Simulation summary

dielectric-dependent PBE0 run on amorphous La0.6Ta0.4O1.9/4H-SiC stack (remark: a learned potential made the glass) finished: calculated insulator gap = 5.874 eV
dielectric-dependent PBE0 run on amorphous Al1O0.6N0.6 on Si3Ge (remark: a learned potential made the glass; this method failed its lab check) finished: calculated insulator gap = 4.699 eV
dielectric-dependent PBE0 run on amorphous Mg0.8La0.2O1.1/GaN stack (remark: a learned potential made the glass) finished: calculated insulator gap = 5.429 eV
dielectric-dependent PBE0 run on amorphous Ga2O3/ML WSe2 stack (remark: a learned potential made the glass; this method failed its lab check) finished: calculated insulator gap = 4.686 eV
dielectric-dependent PBE0 run on amorphous Ba0.6Zr0.4O1.4/GaN stack (remark: a learned potential made the glass) finished: calculated insulator gap = 5.169 eV